Q: What does DFT (r2SCAN) give for lead aluminate [Ama2]?
A: The c_V(298 K) is 0.379 J g⁻¹ K⁻¹.

Task: estimate the DFT (r2SCAN) result for BaAg6O4 [Pnna].
Answer: c_V(298 K) 0.289 J g⁻¹ K⁻¹

Task: estimate the r²SCAN+rVV10 result for potassium monophosphide [P212121].
Answer: c_V(298 K) 0.661 J g⁻¹ K⁻¹

Q: What does r²SCAN+U give for YMnF5 [C2/c]?
A: The c_V(298 K) is 0.638 J g⁻¹ K⁻¹.

Task: estimate the r²SCAN+rVV10 result for Cs2AgVS4 [Fddd].
Answer: c_V(298 K) 0.330 J g⁻¹ K⁻¹

Q: What does DFT (r2SCAN) give for high-pressure clinoenstatite (magnesium metasilicate)?
A: The c_V(298 K) is 0.795 J g⁻¹ K⁻¹.

Task: estimate the DFT (r2SCAN) result for CsClO3 [R3m].
Answer: c_V(298 K) 0.434 J g⁻¹ K⁻¹

Task: estimate the DFT (r2SCAN) result for Cs2Li2SiO4 [P-1].
Answer: c_V(298 K) 0.453 J g⁻¹ K⁻¹

Q: What does r²SCAN+rVV10 give for K7Fe5S10 [C2/c]?
A: The c_V(298 K) is 0.580 J g⁻¹ K⁻¹.

Task: estimate the r²SCAN+rVV10 result for Ba3SnTeS4 [Cmcm].
Answer: c_V(298 K) 0.270 J g⁻¹ K⁻¹

Task: estimate the r²SCAN+rVV10 result for CdMoTeO6 [P-421m].
Answer: c_V(298 K) 0.399 J g⁻¹ K⁻¹

Task: estimate the DFT (r2SCAN) result for beryllium selenide [P42/mnm].
Answer: c_V(298 K) 0.454 J g⁻¹ K⁻¹

Q: What does DFT (r2SCAN) give for chalcopyrite silver aluminum disulfide?
A: The c_V(298 K) is 0.440 J g⁻¹ K⁻¹.

Task: estimate the r²SCAN+rVV10 result for Rb2AgNbS4 [Fddd].
Answer: c_V(298 K) 0.368 J g⁻¹ K⁻¹

Task: estimate the DFT (r2SCAN) result for ScSeS [P-1].
Answer: c_V(298 K) 0.443 J g⁻¹ K⁻¹

Task: estimate the r²SCAN+rVV10 result for MgAsS3 [C2/m].
Answer: c_V(298 K) 0.565 J g⁻¹ K⁻¹